crystal	symmetry	method	result
Co3Mn(PO4)4	Pm	r²SCAN+U	calculated hydrostatic deformation potential of the lowest direct gap (dE/d ln V) 3.75 eV; volume scaling exponent of the magnetic moment 0.12; hydrostatic bulk modulus 60.2 GPa
tetragonal AgAlGeSe$_4$	I-4	r²SCAN+rVV10	calculated hydrostatic deformation potential of the lowest direct gap (dE/d ln V) -1.53 eV; hydrostatic bulk modulus 39.4 GPa
tetragonal ZnMnSi$_4$O$_{10}$	P4/ncc	r²SCAN+U	calculated hydrostatic deformation potential of the lowest direct gap (dE/d ln V) 1.69 eV; volume scaling exponent of the magnetic moment 0.01; hydrostatic bulk modulus 114 GPa
Sr2InRuO6	C2/m	r2SCAN	calculated hydrostatic deformation potential of the lowest direct gap (dE/d ln V) -1.05 eV; volume scaling exponent of the magnetic moment 0.10; hydrostatic bulk modulus 159 GPa
orthorhombic AgNiSbS$_3$	P2$_1$2$_1$2$_1$	r2SCAN	calculated hydrostatic deformation potential of the lowest direct gap (dE/d ln V) 0.83 eV; hydrostatic bulk modulus 28.8 GPa
trigonal BiMgInCl$_6$	P-31c	r²SCAN+rVV10	calculated hydrostatic deformation potential of the lowest direct gap (dE/d ln V) 4.18 eV; hydrostatic bulk modulus 16.6 GPa